Crystal, Space group, Theory, Current spin polarization (I_maj − I_min)/(I_maj + I_min) [%], min. plasma freq. over all directions [eV], Largest principal value of the plasma frequency tensor [eV], ρ × λ [10⁻¹⁶ Ω m²], Minimum ρλ over the transport axes [10⁻¹⁶ Ω m²], ρ0λ along the worst transport axis [10⁻¹⁶ Ω m²]
Li3Cu4Al2, P-3m1, r²SCAN, 0.00, 6.45, 8.01, 8.8, 7.9, 11.7